Calculated properties

According to DFT-r2SCAN, BaAl₂SiS₆ [P1, #1] (for T = 600 K) has a lattice contribution to the thermal conductivity parallel to a of 0.74 W/(m·K), a κ_lat (b axis) of 0.78 W/(m·K) and a κ_lat (c axis) of 0.71 W/(m·K).
According to r2SCAN+rVV10, C₈H₁₂NO₅PS₂ [P2₁/m, #11] has an atomic volume of 10.3 Å3/atom.
At the r2SCAN+rVV10 and r2SCAN level, AgInTeSe [Cc, #9] shows a stiffness coefficient c44 of 19.0 GPa, a stiffness coefficient c55 of 18.8 GPa, a stiffness coefficient c66 of 8.0 GPa, a stiffness coefficient c15 of -1.1 GPa, a stiffness coefficient c25 of 1.0 GPa and a stiffness coefficient c35 of -0.6 GPa.
At the DFT-r2SCAN level, Ti₂CSe [P6₃/mmc, #194] shows an electric field gradient V_zz at Ti of 1.12 ×10²¹ V/m², a titanium electric field gradient (EFG) asymmetry parameter of 0.00, a Ti NQCC (absolute value) of 6.70 MHz, a highest nuclear quadrupole resonance frequency of titanium of 1.44 MHz, an electric field gradient V_zz at C of 0.29 ×10²¹ V/m² and a carbon electric field gradient (EFG) asymmetry parameter of 0.00.
At the DFT-r2SCAN level, the Mg_{Al}–Hf_{Al} pair in alpha-Al₂O₃ shows a ΔE relative to the closest pair (lowest found, q = 0, d = 3.85 Å) of 0.18 eV.
According to r2SCAN+rVV10, MgBi₂ [P4/nmm, #129] has a mean Bader atomic volume of magnesium of 8.8 Å3 and a mean Bader atomic volume of bismuth of 41.5 Å3.
As measured, PbFe2(AsO4)2(OH)2 (carminite, Cccm) has a refractive index of 2.06 (at 589 nm, greatest principal value, natural mineral, Cornwall). At the r2SCAN+U shifted to the HSE06 gap level, PbFe₂(AsO₄)₂(OH)₂ [C2/m, #12] shows a principal refractive index at 589 nm (24° from a) of 2.00, a principal index of refraction at λ = 589 nm with vibration direction 48° from c of 2.07 and a RI at 589 nm (along b) of 2.08.
According to DFT-r2SCAN, a neutral V vacancy in V5Mo4Mn [P4/mmm] (site 2g at 0 0 0.4, V-rich) has an unrelaxed E_form of 3.42 eV and a total magnetic moment change ΔM of 2.4 μ_B.